Simulation summary

rVV10 predicts that monoclinic As2OSe2 (space group C2/m) has a unit-cell volume of 439.0 Å³ and a number of atoms in the cell of 20. DFT-r2SCAN gives orthorhombic Ag2CuPS4 (space group Pmn21) a unit cell volume (16 atoms) of 317.9 Å³. DFT-r2SCAN gives orthorhombic CaTiO3 (space group Pnma) a unit cell volume (Z = 4) of 223.0 Å³. DFT-PBEsol predicts that C15 CsBi2 has a unit-cell volume (Z = 8) of 894.5 Å³.